Computed values

formula  space group  method  result
Cu2ZnAl  P4/mmm  DFT (r2SCAN)  magnitude of the Zn quadrupole coupling constant 0.486 MHz; highest-frequency Zn NQR line 0.146 MHz; principal EFG component Vzz at the Al site 0.02 ×10²¹ V/m²
TiGaAl2  I4/mmm  DFT (r2SCAN)  magnitude of the Ga quadrupole coupling constant 41.3 MHz; highest-frequency Ga NQR line 20.6 MHz; principal EFG component Vzz at the Al site -0.44 ×10²¹ V/m²; aluminum electric field gradient (EFG) asymmetry parameter 0.00; magnitude of the Al quadrupole coupling constant 1.56 MHz; highest-frequency Al NQR line 0.468 MHz
VGaF4  C2/c  r²SCAN+U  magnitude of the V quadrupole coupling constant 10.1 MHz; highest-frequency V NQR line 2.15 MHz
In2Ni4ZrSc  P-6m2  DFT (r2SCAN)  magnitude of the Zr quadrupole coupling constant 16.0 MHz; highest-frequency Zr NQR line 4.79 MHz; principal EFG component Vzz at the In site 19.6 ×10²¹ V/m²; indium electric field gradient (EFG) asymmetry parameter 0.00; magnitude of the In quadrupole coupling constant 366 MHz; highest-frequency In NQR line 61.0 MHz
PaMnBiO6  P312  r²SCAN+U  magnitude of the Mn quadrupole coupling constant 0.919 MHz; highest-frequency Mn NQR line 0.272 MHz; principal EFG component Vzz at the O site -6.76 ×10²¹ V/m²; oxygen electric field gradient (EFG) asymmetry parameter 0.83; magnitude of the O quadrupole coupling constant 4.18 MHz; highest-frequency O NQR line 1.14 MHz
bismuth oxyfluoride  P21/c  DFT (r2SCAN)  magnitude of the O quadrupole coupling constant 3.93 MHz; highest-frequency O NQR line 1.18 MHz; principal EFG component Vzz at the F site -2.94 ×10²¹ V/m²; fluorine electric field gradient (EFG) asymmetry parameter 0.86
CoAsTe  P213  DFT (r2SCAN)  magnitude of the As quadrupole coupling constant 138 MHz; highest-frequency As NQR line 69.2 MHz; principal EFG component Vzz at the Te site 20.3 ×10²¹ V/m²; tellurium electric field gradient (EFG) asymmetry parameter 0.00
ScMnCsSe3  Cmcm  r²SCAN+rVV10  magnitude of the Mn quadrupole coupling constant 22.0 MHz; highest-frequency Mn NQR line 6.59 MHz; principal EFG component Vzz at the Sc site 1.76 ×10²¹ V/m²; scandium electric field gradient (EFG) asymmetry parameter 0.27; magnitude of the Sc quadrupole coupling constant 9.36 MHz; highest-frequency Sc NQR line 1.99 MHz
Al2AuBa  Cmcm  DFT (r2SCAN)  magnitude of the Al quadrupole coupling constant 6.85 MHz; highest-frequency Al NQR line 2.05 MHz
SnInKCl6  P312  r²SCAN+rVV10  magnitude of the In quadrupole coupling constant 1.37 MHz; highest-frequency In NQR line 0.228 MHz; principal EFG component Vzz at the Sn site 2.68 ×10²¹ V/m²; tin electric field gradient (EFG) asymmetry parameter 0.00; principal EFG component Vzz at the Cl site 9.76 ×10²¹ V/m²; chlorine electric field gradient (EFG) asymmetry parameter 0.85
TlPa(BO3)2  C2/c  DFT (r2SCAN)  magnitude of the B quadrupole coupling constant 3.02 MHz; highest-frequency B NQR line 1.51 MHz
TaCu2Zn3  P4/mmm  DFT (r2SCAN)  magnitude of the Cu quadrupole coupling constant 3.87 MHz; highest-frequency Cu NQR line 1.93 MHz